DFT results

crystal & symmetry & system & experiment & functional & remark & result \\
\hline
Sr$_4$SbPO & I4mm, No. 107 & - & - & r2SCAN+rVV10 & - & 1D u$_{rms}$(Sr) at 0 K 0.047 angstrom; 1D u$_{rms}$(Sb) at 0 K 0.040 angstrom; 1D u$_{rms}$(P) at 0 K 0.058 angstrom; 1D u$_{rms}$(O) at 0 K 0.060 angstrom \\
Ti3NbMn2 & P4/mmm & - & - & r2SCAN & - & absorption cross section per unit volume of a small sphere in water from 400 to 700 nm 11 μm²/μm³; absorption cross section per unit volume of a small sphere in water from 700 to 1350 nm 4.6 μm²/μm³ \\
Mg$_3$CrBr$_8$ & C2/m, No. 12 & - & - & r2SCAN+U+rVV10 shifted to the HSE06 gap & - & refractive index in the long-wavelength limit 1.83; clamped-ion dielectric permittivity ε(∞) 3.34; refractive index at 589 nm 1.86; long-wavelength birefringence 0.047; refractive-index anisotropy at 589 nm 0.060; threshold energy for direct absorption of 1 per micrometer 2.64 eV \\
TiNbPtAl$_5$ & Pmm2, No. 25 & - & - & PBEsol & - & electron-phonon resistivity at 300 K 27.1 uOhm cm \\
Na3HgF7 & Cm & (10-1) surface & - & r2SCAN & may be polar & surface energy 0.31 J/m^2 \\
La₂NiRuO₆ & P2₁/c & start: r²SCAN & - & spin-polarised G0W0 from r2SCAN & - & energy separation from the CBM up to the lowest empty d state in one-shot GW on r2SCAN 0.00 eV \\
CsHg$_5$Br$_{11}$ & C2/m, No. 12 & - & - & r2SCAN+rVV10 & - & n(Cs 5p) per atom summed over filled states 6.0; mean energy of the filled cesium 5p states measured from the valence band edge -6.40 eV; n(Hg 5d) per atom summed over filled states 9.9; mean energy of the filled mercury 5d states measured from the valence band edge -5.60 eV; n(Br 4p) per atom summed over filled states 5.5; mean energy of the filled bromine 4p states measured from the valence band edge -1.37 eV \\
NZP-type CaTi$_4$(PO$_4$)$_6$ & - & - & - & r2SCAN & - & 1D u$_{rms}$(Ca) at 298 K 0.137 angstrom; 1D u$_{rms}$(Ti) at 298 K 0.067 angstrom; 1D u$_{rms}$(P) at 298 K 0.069 angstrom; 1D u$_{rms}$(O) at 298 K 0.105 angstrom \\
La2Ge & P-62m & - & - & r2SCAN & - & worst-axis resistivity scaling figure of merit ρ$_0$ × λ 56.0 ×10⁻¹⁶ Ω m²; spin polarization of the current 66 % \\
BaPt2In & P63/mmc & (11-20) surface, 11.6 Å film & - & optB88-vdW & doubtful & density of states within about 0.2 eV of the Fermi energy 0.533 states/eV per atom \\
Ra2CoNbO6 & I4/mmm & - & - & r2SCAN+U & - & VB1–VB2 splitting in the spin channel of the VBM 0.00 eV \\
Fe$_3$Sn$_2$ & Pnma, No. 62 & - & - & r2SCAN & - & V/N 16.2 Å³/atom \\
NbO$_2$ & P4$_2$/n, No. 86 & - & NbO2 (I41/a): band gap 0.88 eV & r2SCANh & - & calculated energy gap 1.57 eV \\
Sr2CN2H2 & P-3m1 & - & - & HSE06+BSE & - & lowest direct exciton binding energy 0.951 eV; lowest dipole-allowed exciton energy 3.915 eV; RI at 589 nm (incl. excitons) 2.007 \\
rutile SnO$_2$ & - & under uniaxial strain of -1.2% in the [100] direction & unstrained SnO2 (rutile, P42/mnm): band gap 3.5 eV & DSH & - & calculated energy gap 4.13 eV \\
MoIr$_3$ & P6$_3$/mmc, No. 194 & Ir-site Cr (CrIr), 1 of 18 replaced & - & HSE06 & - & density of states within about 0.4 eV of the Fermi energy 0.407 states/eV per atom \\